Computed values

A magnesium-on-thulium substitution in TmMoO$_{4}$F (C2/m) was studied in r2SCAN with HSE06 band edges (remark: further charges may be stable), where its ZPL of the conduction-band-to-defect transition (initial charge state 0) equals 3.36 eV, its relaxation energy for electron capture in charge state 0 equals 2.24 eV, its average phonon energy for electron capture in charge state 0 equals 56 meV, its lower bound on the HR factor for electron capture at charge 0 equals 40.0, its classical CC-diagram barrier to nonradiative electron trapping by a defect of charge 0 equals 0.14 eV and its emission maximum assuming radiative electron capture by a center of charge 0 equals 1.13 eV. Within HSE, Se vacancy in Cd2TeSe (P-4m2) (remark: further charges may be stable) is found to have an E(0/2+) - E$_{VBM}$ of 1.06 eV and an E$_{CBM}$ - E(0/2+) of 0.29 eV. Sr2CoWO6 (C2/m) was studied in r2SCAN+U, where its splitting between the top valence band and the next same-spin band equals 0.05 eV. Within r2SCAN+rVV10, Y$_{2}$Ga (Pnma) is found to have a maximum local moment m$_{max}$ of 0.22 μ_B, a magnetization of 0.14 T, an abs((N_↑ − N_↓)/(N_↑ + N_↓)) at E$_{F}$ of 30 % and an energy of the lowest non-ferromagnetic order relative to the ferromagnetic state of 15 meV per magnetic atom.